Compound & Space group & Method & Remark & Total magnetic moment [μB/formula unit] \\
\hline
ZrCu2Zn & Fm-3m & r²SCAN+rVV10 & - & 0.00 \\
TiMo$_{2}$In & I4/mmm & DFT-r2SCAN & the magnetic order is undecided & 0.47 \\